La2AlRu3 (R-3m)
functional: PBE
unit cell volume (hexagonal axes, Z = 3): 346.7 Å³

Ti2Ge (P4/nmm)
functional: vdW-DF2
cell volume: 104.3 Å³
number of atoms in the cell: 6

ZnInCd3 (Cm)
functional: PBEsol
unit-cell volume (10 atoms): 221.2 Å³

Fe2Rh3Si (P2/m)
functional: r2SCAN
cell volume (6 atoms): 77.70 Å³

Mn2ZnAl (P4/mmm)
functional: PBEsol
volume of the unit cell (4 atoms): 50.97 Å³

Zr2NF2 (P-3m1)
functional: r2SCAN+rVV10
unit cell volume (Z = 1): 63.40 Å³

CaMn2As2 (P-3m1)
functional: r2SCAN
unit cell volume: 107.7 Å³
number of formula units Z: 1

HfAg (P4/nmm)
functional: GAM
cell volume (4 atoms): 81.12 Å³
volume per atom: 20.28 Å³

BaMgRh2N2 (P4/mmm)
functional: HSE06
cell volume V (6 atoms): 109.2 Å³

LiHoTe2 (Fd-3m)
functional: r2SCAN+rVV10
unit cell volume (64 atoms): 1793 Å³

BaCrSeO6 (C2)
functional: r2SCAN
unit cell volume (18 atoms): 247.5 Å³
volume per atom: 13.75 Å³

DyPaO4 (P4/mmm)
functional: r2SCAN
volume of the conventional unit cell (6 atoms): 77.04 Å³

SnTe2 (R-3m)
functional: SCAN+rVV10
remark: doubtful: it relaxed to a cell whose proportions differ from the given one's by over 8%
cell volume (hexagonal axes, Z = 6): 562.0 Å³

Ba3SrCa4Sn4 (Pm)
functional: PBEsol
unit cell volume: 430.9 Å³
number of atoms in the cell: 12

AgCdAlTe3 (Cm)
functional: PET-OMat-S (machine-learned potential)
cell volume V: 397.3 Å³
number of atoms in the cell: 12

Mg2Cu7Al12 (P-6)
functional: r2SCAN
conventional cell volume: 312.1 Å³
number of formula units Z: 1

Au4Cu3Zn (I4/mmm)
functional: HSE06
cell volume V (Z = 2): 240.8 Å³
volume per atom: 15.05 Å³

chalcopyrite AgGaSe2
functional: PBE
volume of the unit cell: 411.7 Å³
number of atoms in the cell: 16

NiAgCu2 (P2/m)
functional: LDA
unit-cell volume (Z = 1): 48.00 Å³

SnZrO3 (R-3)
functional: r2SCAN+rVV10
unit cell volume (hexagonal axes): 516.9 Å³
number of atoms in the cell: 30

γ-GaSe (R3m)
functional: rev-vdW-DF2
unit cell volume (hexagonal axes, 12 atoms): 298.8 Å³

ZnTe (P6_3mc)
functional: Stillinger-Weber (force field)
cell volume V (Z = 4): 227.1 Å³
volume per atom: 28.38 Å³

Ag5Al (P-62m)
functional: r2SCAN
cell volume V: 101.0 Å³
number of formula units Z: 1
volume per atom: 16.84 Å³

Mg2PbN (R-3m)
functional: r2SCAN
volume of the conventional unit cell (hexagonal axes): 223.1 Å³
number of atoms in the cell: 12

FeB-type TiSi
functional: PET-OMat-S (machine-learned potential)
volume of the unit cell: 119.6 Å³
number of formula units Z: 4

V2Au (C2/m)
functional: PBEsol
unit cell volume: 171.7 Å³
number of atoms in the cell: 12

NiAs-type MgTe
functional: r2SCAN+rVV10
volume of the unit cell: 104.1 Å³
number of atoms in the cell: 4

AlInCu (Ima2)
functional: MACE-MPA-0 (machine-learned potential)
unit-cell volume: 210.1 Å³
number of atoms in the cell: 12
volume per atom: 17.50 Å³

CuP2O6 (C2/c)
functional: PBEsol
volume of the conventional unit cell: 447.5 Å³
number of formula units Z: 4
volume per atom: 12.43 Å³

CsP2ON3 (Imma)
functional: r2SCAN+rVV10
unit cell volume: 399.8 Å³
number of formula units Z: 4

CoInF7 (Cm)
functional: r2SCAN+U+rVV10
volume of the conventional unit cell (Z = 16): 1915 Å³

ScAl4P5 (I-4)
functional: PBEsol
volume of the unit cell: 428.5 Å³
number of atoms in the cell: 20
volume per atom: 21.42 Å³